Calculated properties

Within r2SCAN, CrTaO4 (I41md) is found to have a unit cell volume of 260.9 Å³, a number of atoms in the cell of 24 and a volume per atom of 10.87 Å³.

trigonal PbCd2STe2 (P3m1, trigonal) was studied in HSE06, where its unit cell volume equals 208.3 Å³, its number of formula units Z equals 1 and its volume per atom equals 34.71 Å³.

Within r2SCAN, monoclinic InGa3Al2Sb6 (Cm, monoclinic) is found to have a unit cell volume (Z = 2) of 721.5 Å³ and a volume per atom of 30.06 Å³.

tetragonal Sc2Cu2Al (P4/mbm, tetragonal) was studied in r2SCAN, where its unit cell volume equals 170.4 Å³, its number of formula units Z equals 2 and its volume per atom equals 17.04 Å³.